First-principles data

According to r2SCAN+rVV10, C9H12Cl2N4 in P-1 has an elastic constant (C45) of 1.4 GPa, an elastic constant (C46) of -1.5 GPa and an elastic constant (C56) of -1.3 GPa.
At the r2SCAN+U level, CrSn(SO$_4$)$_2$ in #12 shows an elastic constant (C46) of 2.5 GPa.
According to r2SCAN+U, Cs2Mn(SeO4)2·6H2O in P21/c has an elastic constant (C11) of 34.7 GPa, an elastic constant (C12) of 17.3 GPa, an elastic constant (C13) of 20.4 GPa, an elastic constant (C22) of 38.0 GPa, an elastic constant (C23) of 14.4 GPa and an elastic constant (C33) of 36.7 GPa.
According to r²SCAN, BiVO$_4$ (BVO) in #63 has an elastic constant (C11) of 154 GPa, an elastic constant (C12) of 39.8 GPa, an elastic constant (C13) of 80.9 GPa, an elastic constant (C22) of 54.2 GPa, an elastic constant (C23) of 34.2 GPa and an elastic constant (C33) of 125 GPa.
At the r²SCAN level, BaHg in #221 shows an elastic constant (C11) of 44.2 GPa, an elastic constant (C12) of 18.2 GPa and an elastic constant (C44) of 16.0 GPa.
According to r²SCAN, Li$_2$NbO$_3$ in #71 has an elastic constant (C44) of 118 GPa, an elastic constant (C55) of 73.3 GPa and an elastic constant (C66) of 105 GPa.
According to r2SCAN+U, Er$_5$Mo$_2$O$_{12}$ in #5 has an elastic constant (C11) of 314 GPa, an elastic constant (C12) of 105 GPa, an elastic constant (C13) of 132 GPa, an elastic constant (C22) of 273 GPa, an elastic constant (C23) of 108 GPa and an elastic constant (C33) of 302 GPa.
At the r²SCAN level, Sc5Ge2Se2 in Cmce shows an elastic constant (C11) of 169 GPa, an elastic constant (C12) of 50.1 GPa, an elastic constant (C13) of 55.0 GPa, an elastic constant (C22) of 158 GPa, an elastic constant (C23) of 20.3 GPa and an elastic constant (C33) of 161 GPa.
According to r2SCAN+U, LaCuZnFeO$_6$ in #7 has an elastic constant (C46) of -10.6 GPa.
According to r²SCAN, HfZr$_2$C$_2$ in #15 has an elastic constant (C44) of 97.0 GPa, an elastic constant (C55) of 150 GPa, an elastic constant (C66) of 91.5 GPa, an elastic constant (C15) of -12.1 GPa, an elastic constant (C25) of 5.9 GPa and an elastic constant (C35) of 4.0 GPa.
At the r2SCAN+rVV10 level, Y$_6$Bi$_3$SbTe$_2$ in #12 shows an elastic constant (C44) of 67.6 GPa, an elastic constant (C55) of 31.6 GPa, an elastic constant (C66) of 27.7 GPa, an elastic constant (C15) of 17.9 GPa, an elastic constant (C25) of -9.8 GPa and an elastic constant (C35) of -8.0 GPa.
At the r2SCAN+rVV10 level, Rb2US3 in C2/m shows an elastic constant (C44) of 19.9 GPa, an elastic constant (C55) of 19.9 GPa, an elastic constant (C66) of 23.6 GPa, an elastic constant (C15) of -7.0 GPa, an elastic constant (C25) of 9.1 GPa and an elastic constant (C35) of 2.2 GPa.
According to r²SCAN, PtRu2O6 in P-3m1 has an elastic constant (C11) of 374 GPa, an elastic constant (C12) of 156 GPa, an elastic constant (C13) of 124 GPa, an elastic constant (C33) of 188 GPa, an elastic constant (C44) of 100 GPa and an elastic constant (C14) of 0.5 GPa.
According to r²SCAN, ScNiIr in #74 has an elastic constant (C11) of 292 GPa, an elastic constant (C12) of 128 GPa, an elastic constant (C13) of 160 GPa, an elastic constant (C22) of 344 GPa, an elastic constant (C23) of 152 GPa and an elastic constant (C33) of 269 GPa.
At the r²SCAN level, Pd3AuBi2Sb6 in R-3 shows an elastic constant (C11) of 131 GPa, an elastic constant (C12) of 63.9 GPa, an elastic constant (C13) of 70.4 GPa, an elastic constant (C33) of 120 GPa, an elastic constant (C44) of 42.5 GPa and an elastic constant (C14) of 10.6 GPa.
According to r²SCAN, Sc$_3$RuIr$_2$Ge$_3$ in #38 has an elastic constant (C44) of 99.5 GPa, an elastic constant (C55) of 100 GPa and an elastic constant (C66) of 99.4 GPa.